When S on I's site in Ac3Si2S8I in C2/c (in the growth that favours it most) is calculated with r²SCAN+rVV10 with HSE06 band edges, the defect formation energy at mid-gap is 0.17 eV. We ran r²SCAN with HSE06 band edges on a nitrogen dopant on a selenium site in monoclinic Cu₂GeSe₃ in Cc, no. 9 (Wyckoff position 4a at (0.38, 0.08, 0.13), chemical potentials most favourable to the defect) (remark: further charges may be stable) and found that its defect formation energy at mid-gap is 2.29 eV. When Zr on Lu's site in Lu3B5O12 in Pmna (site 4e at 0.13 0 0, in the growth that favours it most) is calculated with r²SCAN with HSE06 band edges, the defect formation energy at mid-gap is -0.08 eV. We ran r²SCAN with HSE06 band edges on a lanthanum dopant on a calcium site in monoclinic K₂Ca₆Si₄O₁₅ in P2/c, no. 13 (4g position, fractional coordinates 0.49, 0.23, 0.42, growth environment where the defect forms most readily) (remark: further charges may be stable) and found that its defect formation energy at mid-gap is -0.57 eV. When a phosphorus dopant on an arsenic site in monoclinic AuGeAs in C2, no. 5 (at the defect's most favorable μ limit) is calculated with r²SCAN with HSE06 band edges, the defect formation energy at mid-gap is 0.20 eV. When Sn on Bi's site in BiInTe2 in R3m (in the growth that favours it most) is calculated with r²SCAN+rVV10 with HSE06 band edges (remark: The perfect crystal gains by a distortion that a defect or a carrier set off in another calculation, so it is probably unstable at 0 K, and these numbers are for the undistorted form), the defect formation energy at mid-gap is -0.10 eV. We ran r²SCAN with HSE06 band edges on a fluorine dopant on a sulfur site in rhombohedral RbPt₂S₃ in R-3m, no. 166 (at the defect's most favorable μ limit) and found that its defect formation energy at mid-gap is 2.35 eV. We ran r²SCAN with HSE06 band edges on a chromium dopant on a copper site in monoclinic Cu₂In₂SeS₃ in C2, no. 5 (at the defect's most favorable μ limit) and found that its defect formation energy at mid-gap is 1.11 eV. We ran r²SCAN with HSE06 band edges on N on O's site in BaGa2Si2O8 in C2/c (site 8f at 0.14 0.12 0.73, in the growth that favours it most) and found that its defect formation energy at mid-gap is 2.62 eV. When a hydrogen vacancy in triclinic C₆H₃N₂SBr in P-1, no. 2 (2i site at (0.16, 0.39, 0.13), in equilibrium with the host's decomposition products) is calculated with r²SCAN+rVV10 with HSE06 band edges (remark: further charges may be stable), the defect formation energy at mid-gap is 1.80 eV. We ran r²SCAN with HSE06 band edges on a germanium dopant on a silicon site in cubic TiFeRuSi in F-43m, no. 216 (at the defect's most favorable μ limit) and found that its defect formation energy at mid-gap is 0.35 eV. When an oxygen dopant on an antimony site in rhombohedral CdGa₄Sb₄Se in R3m, no. 160 (Wyckoff position 3a at (0, 0, 0.95), chemical potentials most favourable to the defect) is calculated with r²SCAN+rVV10 with HSE06 band edges, the defect formation energy at mid-gap is 2.78 eV. We ran r²SCAN with HSE06 band edges on F on O's site in Pb3ZrTi2O9 in Cm (site 2a at 0.12 0 0.66, in the growth that favours it most) (remark: further charges may be stable) and found that its defect formation energy at mid-gap is -0.14 eV. When a vanadium dopant on a zinc site in orthorhombic ordered Hg₀.₂₅Zn₀.₇₅Te in Pmn2₁, no. 31 (Wyckoff position 2a at (0, 0.83, 0.5), chemical potentials most favourable to the defect) is calculated with r²SCAN+rVV10 with HSE06 band edges (remark: further charges may be stable), the defect formation energy at mid-gap is 1.12 eV. We ran r²SCAN with HSE06 band edges on S on N's site in AlN in Fm-3m (in the growth that favours it most) and found that its defect formation energy at mid-gap is 4.40 eV. We ran r²SCAN with HSE06 band edges on a silver dopant on a cadmium site in zincblende CdS in F-43m, no. 216 (at the defect's most favorable μ limit) (remark: further charges may be stable) and found that its defect formation energy at mid-gap is 0.70 eV. We ran r²SCAN with HSE06 band edges on Mg on In's site in InSbO4 in P21/c (in the growth that favours it most) (remark: further charges may be stable) and found that its defect formation energy at mid-gap is 1.48 eV. When a magnesium dopant on a gallium site in CuAu-ordered Ga₀.₅Al₀.₅As (at the defect's most favorable μ limit) is calculated with r²SCAN with HSE06 band edges, the defect formation energy at mid-gap is 0.28 eV. When an oxygen vacancy in triclinic Ba₁₀Bi₇Sb₃O₃₀ in P-1, no. 2 (Wyckoff 2i, x = 0.37, y = 0.57, z = 0.12, growth conditions giving the defect its lowest formation energy) is calculated with r²SCAN with HSE06 band edges (remark: further charges may be stable), the defect formation energy at mid-gap is 0.82 eV. We ran r²SCAN with HSE06 band edges on Cl on O's site in SrSnO3 in Cmcm (site 8f at 0 0.37 0.55, in the growth that favours it most) (remark: further charges may be stable) and found that its defect formation energy at mid-gap is 1.48 eV. When Sb on Ca's site in Ca2Sb2O7 in Imma (site 4a at 0 0 0, in the growth that favours it most) is calculated with r²SCAN with HSE06 band edges (remark: further charges may be stable), the defect formation energy at mid-gap is -0.12 eV. We ran r²SCAN with HSE06 band edges on the hydrogen interstitial in trigonal AlSnSbO₆ in P-31c, no. 163 (at the defect's most favorable μ limit) and found that its defect formation energy at mid-gap is -0.67 eV. We ran r²SCAN with HSE06 band edges on a lanthanum dopant on a strontium site in tetragonal BaSr₂AlO₄F in I4/mcm, no. 140 (at the defect's most favorable μ limit) (remark: further charges may be stable) and found that its defect formation energy at mid-gap is -0.52 eV. When N on O's site in Sr9Cu2Zn4O14 in C2/m (site 4i at 0.08 0 0.59, in the growth that favours it most) is calculated with r²SCAN with HSE06 band edges, the defect formation energy at mid-gap is 3.56 eV.